Simulation summary

- tetragonal LaPd8 (space group I4/mmm): r²SCAN unscreened Drude plasma frequency ħω_p 4.13 eV, minimum unscreened ħω_p over polarizations 4.03 eV, first (lowest) plasmon energy 9.16 eV, localized surface plasmon resonance quality factor −ε1/ε2 at 633 nm 0.34, percentage of solar radiation absorbed by an opaque slab 39 %, daylight transmission at 10 nm thickness 28 %
- amorphous SiS (atomic ratio Si:S = 18:82): a learned potential mass per unit volume 1.749 g/cm^3, number density 33.597 atoms/nm³, average coordination number 2.365
- rhombohedral SrAl2Sb2O7 (space group R32): HSE06 calculated smallest direct band-gap energy Eg,dir 4.71 eV
- Nb2Se9 (space group P-1), Cl on Se's site, site 2i at 0.23 0.43 0.09, in the growth that favours it most: r2SCAN+rVV10 with HSE06 band edges (remark: further charges may be stable) E_f(q = -1, EF = E_VBM) 0.94 eV
- tetragonal ordered Ga0.8Al0.2As (space group I-4), +0.5% biaxial strain in the (001) plane: LDA hole conductivity effective mass (directional harmonic mean) 0.115 m₀, elastic strain energy 0.399 meV/atom, mean biaxial stress (tension positive) 0.582 GPa
- Y2Br3 (space group C2/m): r2SCAN+rVV10 E_hull 0.0 meV/atom, cohesive energy 4.39 eV per atom, theoretical density 4.70 g/cm^3
- orthorhombic Gd2SnS5 (space group Pbam), at 600 K: r²SCAN a-axis κph within one 100 nm crystallite 1.1 W/mK, lattice thermal conductivity along the b axis within a single 100 nm grain 1.4 W/mK, lattice thermal conductivity κL of an individual 100 nm crystallite along the c axis 1.9 W/mK
- BaSrLa2Ir (space group P4/mmm): r²SCAN volume per atom 40.8 Å³/atom
- orthorhombic Rh3Ni (space group Pmmm), (110)-oriented surface, 10.8 Å film: r²SCAN N(E) within ~0.2 eV of EF 1.708 states/eV per atom
- cubic Au2CuGa (space group Fm-3m): PBEsol+D3 N(E) within ~0.2 eV of EF 0.284 states/eV per atom, average Fermi velocity 11.94 10⁵ m/s
- hexagonal LaZn3As3 (space group P63/mmc): r²SCAN hole effective mass in the ab plane 0.39 m₀, m*h,∥c 0.97 m₀
- rhombohedral LaZrSb2 (space group R-3m): r2SCAN+rVV10 elastic tensor component C11 126 GPa, elastic tensor component C12 39.9 GPa, elastic tensor component C13 61.8 GPa, elastic tensor component C33 112 GPa, elastic tensor component C44 64.7 GPa, elastic tensor component C14 30.0 GPa
- Pb2Sb2O7 (space group Ima2): r²SCAN (remark: signs depend on the cell's orientation) r23 (electronic contribution) 0.24 pm/V, r33 (electronic contribution) -0.15 pm/V, r42 (electronic contribution) 0.24 pm/V, r13 (electronic contribution) -0.21 pm/V, r51 (electronic contribution) -0.21 pm/V
- Sr2Ag3Sn4Ge (space group P-4m2): r²SCAN reflectance (λ = 450 nm) 52 %, reflectance (λ = 550 nm) 53 %, reflectance (λ = 633 nm) 52 %, reflectance (λ = 650 nm) 53 %
- tetragonal Rb2CuAuCl2Br4 (space group I4/mmm), at 1 GPa: HSE06 (remark: doubtful: two programs disagree under PBEsol) minimum distance from Au to its nearest neighbors 2.457 Å, longest Au bond length in the first coordination shell 2.457 Å
- tetragonal Zn3BeS4 (space group I-42m): r2SCAN+rVV10 incompressibility 85 GPa